Task: estimate the SevenNet-0+D3(BJ) (machine-learned potential) result for Mg₂GeSiO₆ (space group #146).
Answer: unit cell volume (hexagonal axes, 30 atoms) 281.1 Å³ and volume per atom 9.371 Å³

Q: What does DFT (r2SCAN) give for Sn₃Ni₂Y₃ (space group #63)?
A: The unit cell volume (Z = 4) is 706.9 Å³.

Task: estimate the BEEF-vdW result for ZnLa₄Mg (space group #123).
Answer: unit cell volume 192.8 Å³ and number of formula units Z 1

Task: estimate the DFT (PBE) result for Cd₃Mg₃Te₅S (space group #157).
Answer: unit cell volume (Z = 1) 398.4 Å³